DFT results

formula & space group & theory & remark & result \\
\hline
Nb6SI9 & P-1 & HSE06 hybrid DFT & - & sizes of the largest moments within atomic spheres (Nb) 0.64 μB \\
Rb2AgF6 & C2/m & HSE06 hybrid DFT & - & sizes of the largest moments within atomic spheres (Ag) 0.38 μB; sizes of the largest moments within atomic spheres (F) 0.24 μB \\
AcFeTeO6 & P-31c & HSE06 hybrid DFT & - & sizes of the largest moments within atomic spheres (Fe) 4.06 μB \\
Li2VO2F2 & Cm & HSE06 hybrid DFT & - & sizes of the largest moments within atomic spheres (V) 1.50 μB \\
Rb3MnGe2Br9 & P-3m1 & HSE06 hybrid DFT & - & sizes of the largest moments within atomic spheres (Mn) 4.51 μB \\
FeP2O7 & C2/m & HSE06 hybrid DFT & - & sizes of the largest moments within atomic spheres (Fe) 4.03 μB; sizes of the largest moments within atomic spheres (O) 0.57 μB \\
BaAg(CO3)2 & C2/c & HSE06 hybrid DFT & - & sizes of the largest moments within atomic spheres (Ag) 0.47 μB; sizes of the largest moments within atomic spheres (O) 0.12 μB \\
K6TlBr8 & P-31m & HSE06 hybrid DFT & - & sizes of the largest moments within atomic spheres (Tl) 0.27 μB \\
CaMnP4O12 & C2/c & HSE06 hybrid DFT & - & sizes of the largest moments within atomic spheres (Mn) 4.26 μB \\
Li3Fe2(PO4)3 & R-3 & HSE06 hybrid DFT & - & sizes of the largest moments within atomic spheres (Fe) 4.11 μB \\
MoP4O12 & P-1 & HSE06 hybrid DFT & - & sizes of the largest moments within atomic spheres (Mo) 1.10 μB \\
Cs3CuF7 & P4/mbm & HSE06 hybrid DFT & - & sizes of the largest moments within atomic spheres (Cu) 0.54 μB; sizes of the largest moments within atomic spheres (F) 0.14 μB \\
Mg7NiO8 & P4/mmm & HSE06 hybrid DFT & - & sizes of the largest moments within atomic spheres (Ni) 1.68 μB \\
Sr5Ca3Mn7TiO24 & Cm & HSE06 hybrid DFT & - & sizes of the largest moments within atomic spheres (Mn) 2.56 μB \\
Mg14FeCrO16 & Pmmm & HSE06 hybrid DFT & - & sizes of the largest moments within atomic spheres (Fe) 3.44 μB; sizes of the largest moments within atomic spheres (Cr) 3.13 μB \\
RbSnVCl6 & P312 & HSE06 hybrid DFT & - & sizes of the largest moments within atomic spheres (V) 1.77 μB \\
In(O2)F4 & C2/m & HSE06 hybrid DFT & - & sizes of the largest moments within atomic spheres (O) 0.28 μB \\
Li4FeSbO6 & C2 & HSE06 hybrid DFT & - & sizes of the largest moments within atomic spheres (Fe) 4.04 μB; sizes of the largest moments within atomic spheres (O) 0.11 μB \\
PaFeH5 & Immm & HSE06 hybrid DFT & - & sizes of the largest moments within atomic spheres (Fe) 0.86 μB; sizes of the largest moments within atomic spheres (Pa) 0.72 μB \\
Ni2FeTi3(PO4)6 & R3 & HSE06 hybrid DFT & - & sizes of the largest moments within atomic spheres (Fe) 3.45 μB; sizes of the largest moments within atomic spheres (Ni) 1.77 μB \\
CeSm2YN4 & P2/m & HSE06 hybrid DFT & 4f moments left out & sizes of the largest moments within atomic spheres (Ce) 0.74 μB \\
Li2Hg(HF2)F4 & C2/m & HSE06 hybrid DFT & - & sizes of the largest moments within atomic spheres (Hg) 0.36 μB; sizes of the largest moments within atomic spheres (F) 0.16 μB \\
AgCuO2 & Pmmm & HSE06 hybrid DFT & - & sizes of the largest moments within atomic spheres (Cu) 0.52 μB; sizes of the largest moments within atomic spheres (Ag) 0.27 μB; sizes of the largest moments within atomic spheres (O) 0.14 μB \\
BaAg(SO4)2 & P-1 & HSE06 hybrid DFT & - & sizes of the largest moments within atomic spheres (Ag) 0.58 μB \\